We ran hybrid DFT (HSE06) on Ta₉O₂₁(PO₄) in I4̄ and found that its calculated direct gap Eg^dir is 4.44 eV, its calculated SOC-corrected band gap is 4.33 eV and its calculated smallest direct gap including spin–orbit coupling (SOC) is 4.42 eV.
When wurtzite lithium iodide is calculated with DFT (r2SCAN), the shear modulus G is 6 GPa and the modulus of elasticity is 15 GPa. When LiI (NaCl structure, Fm-3m) is measured, the shear modulus is 10.89 GPa (polycrystal, 298 K, Voigt-Reuss-Hill average of single-crystal constants, from single-crystal elastic constants) and the Young's modulus is 27.45 GPa (polycrystal, 298 K, Voigt-Reuss-Hill average of single-crystal constants, from single-crystal elastic constants).
We ran DFT (r2SCAN) on SrGa3Sn in Imm2 and found that its C11 is 60.9 GPa, its C12 is 57.4 GPa, its C13 is 36.2 GPa, its C22 is 68.1 GPa, its C23 is 27.2 GPa and its C33 is 92.9 GPa.
When SmOsSi₃ in I4mm is calculated with DFT (r2SCAN), the 400–700 nm absorption cross section per volume of a sphere in water in the small-particle limit is 12 μm²/μm³ and the 700–1350 nm absorption cross section per volume of a sphere in water in the small-particle limit is 4.2 μm²/μm³.
When Sr₃CaAg₂ in C2/m is calculated with DFT (r2SCAN), the main component Vzz of the EFG tensor at Ca is 1.36 ×10²¹ V/m², the η of the EFG at Ca is 0.10, the magnitude of CQ(Ca) is 1.34 MHz and the highest zero-field quadrupole resonance frequency of the Ca nuclei is 0.287 MHz.
When C13H13FN2O3 in P-1 is calculated with r2SCAN+rVV10, the ΔE_hull is 275 meV atom⁻¹, the cohesion energy is 4.93 eV per atom and the density ρ is 1.45 g/cc.
When Sn5TeSe4 in C2/m is calculated with r2SCAN+SOC (remark: The undoped crystal's own electrons and holes change the coefficient by 10 μV/K or more up to 10¹⁸ per cm³ at 300 K, up to 10¹⁹ at 600 K and up to 10²⁰ at 900 K, and the second set's often at heavier doping and lower temperature too. Those values, of which some even have their sign reversed, hang on the gap, and on giving electrons and holes the same relaxation time. r2SCAN usually makes a gap too narrow. HSE06 gives these bands a gap of 0.14 eV), the σ/τ at zero doping and T = 300 K is 0.34 ×10¹⁸ per Ω m s, the σ/τ at zero doping and T = 600 K is 3.7 ×10¹⁸ per Ω m s and the σ/τ at zero doping and T = 900 K is 10 ×10¹⁸ per Ω m s.
When KGaP₄O₁₂ in C2/m is calculated with r2SCAN shifted to the HSE06 gap, the direct-transition absorption onset at α = 1 × 10⁴ cm⁻¹ is 7.58 eV, the calculated energy difference ΔE (absorption onset minus band gap) is 0.78 eV, the direct-transition absorption onset at α = 10 × 10⁴ cm⁻¹ is 8.75 eV, the absorption coefficient at 589 nm from direct transitions is 0.00 per μm and the theoretical maximum power conversion efficiency of a 0.5 μm thick solar cell from direct absorption is 0.0 %.
We ran r2SCAN+rVV10 on In4IBrCl2 in P2/m and found that its formation enthalpy is -0.75 eV per atom.
When Al₄BP₅ in R3m is calculated with DFT (r2SCAN), the density ρ is 2.409 g/cc, the mean nearest-neighbour distance is 2.250 Å, the length of lattice vector a is 3.752 Å, the c-axis length is 46.40 Å and the average distance from the P site to the atoms in its nearest-neighbour shell is 2.302 Å.
When CuCNS in P63mc (+5.4% shear strain between [0001] and [1-100]) is calculated with DFT-PBEsol, the low-frequency dielectric constant is 5.7.
When Ni(O₂)₂F₂ in Pca2₁ is calculated with r2SCAN+rVV10, the closest O–O contact distance is 1.21 Å and the shortest Ni–F bond length is 1.90 Å.
We ran PET-OMAD-S (machine-learned potential) on Ta₂Nb in I4/mmm and found that its B0 is 165 GPa.
We ran DFT (r2SCAN) on ZnGa₃Sn in P2₁/m and found that its intraband plasma frequency is 6.31 eV, its root-mean-square Fermi velocity is 9.31 ×10⁵ m/s, its product of resistivity and mean free path is 12.7 ×10⁻¹⁶ Ω m², its minimum unscreened plasma frequency is 5.06 eV, its ωp,max is 8.06 eV and its electrical resistivity times electron mean free path (ρ·λ) for transport along the best axis is 8.70 ×10⁻¹⁶ Ω m².
We ran r2SCAN+U on BiNi₂BP₂O₁₀ in P2₁/m and found that its root-mean-square displacement of Bi along one axis at 0 K is 0.031 Å, its root-mean-square displacement of Ni along one axis at 0 K is 0.041 Å, its root-mean-square displacement of B along one axis at 0 K is 0.050 Å, its root-mean-square displacement of P along one axis at 0 K is 0.038 Å and its root-mean-square displacement of O along one axis at 0 K is 0.055 Å.
We ran DFT (r2SCAN) on CaLa₄Si₃O₁₃ in P6₃ and found that its dimensionless Fröhlich coupling strength for electrons is 4.77, its electron polaron binding energy is 267 meV, its αh is 8.95 and its mean energy of the longitudinal polar phonons is 52 meV.